At the r2SCAN level, ZnAl₂GeN₄ (I4̄2m, No. 121) shows a vibrational entropy at 50 K of 3.2 J/(mol K), a vibrational entropy at 100 K of 18.4 J/(mol K), a vibrational entropy at 200 K of 61.6 J/(mol K), a vibrational entropy at 298 K of 105.6 J/(mol K), a vibrational entropy at 600 K of 215.2 J/(mol K) and a vibrational entropy at 1000 K of 308.8 J/(mol K).
According to PBEsol+DMFT, Pt₇Ni₂ (P3̄1m, No. 162) has a Sommerfeld coefficient γ of 62.226 mJ/(mol K²).
At the r2SCAN level, Sr₃Pd₂Ag₄ (C2/m, No. 12) shows an energy above hull (E_hull) of 41 meV/atom, a cohesive energy of 3.16 eV atom⁻¹, a density of states at the Fermi level of 0.31 per eV per atom, a Sommerfeld parameter γ from the bare DOS at E_F of 6.57 mJ/(mol K²) and a ρ of 6.61 g/cc.
At the r2SCAN level, LaSc2Cu (P4/mmm) shows an energy above hull (E_hull) of 97 meV/atom, a cohesive energy of 4.03 eV atom⁻¹, a density of states at the Fermi level of 1.21 per eV per atom, a Sommerfeld parameter γ from the bare DOS at E_F of 11.44 mJ/(mol K²) and a ρ of 5.11 g/cc.
As measured, Ni3Se4 (trüstedtite, Fd-3m) has a density of 6.65 g/cm³. At the r2SCAN level, Ni₃Se₄ (P1̄, No. 2) shows an energy above hull (E_hull) of 47 meV/atom, a cohesive energy of 3.76 eV atom⁻¹, a density of states at the Fermi level of 0.37 per eV per atom, a Sommerfeld parameter γ from the bare DOS at E_F of 6.02 mJ/(mol K²) and a ρ of 6.67 g/cc.
At the r2SCAN level, Sc₆SeO₁₂ (R3̄, No. 148) shows a vibrational entropy at 50 K of 8 J/(mol K), a vibrational entropy at 100 K of 49 J/(mol K), a vibrational entropy at 200 K of 177 J/(mol K), a vibrational entropy at 298 K of 298 J/(mol K), a vibrational entropy at 600 K of 578 J/(mol K) and a vibrational entropy at 1000 K of 806 J/(mol K).
At the PBEsol+DMFT level, Cr3Ge (Fm-3m) (+1% biaxial strain in the (111) plane) shows a Sommerfeld coefficient γ of 16.648 mJ/(mol K²).
At the r2SCAN+rVV10 level, Nb₂RhTe₆ (C2/m, No. 12) shows an energy above hull (E_hull) of 66 meV/atom, a cohesive energy of 4.28 eV atom⁻¹, a density of states at the Fermi level of 0.46 per eV per atom, a Sommerfeld parameter γ from the bare DOS at E_F of 9.81 mJ/(mol K²), a ρ of 7.35 g/cc and an energy of formation including the spin-orbit interaction of -0.462 eV atom⁻¹.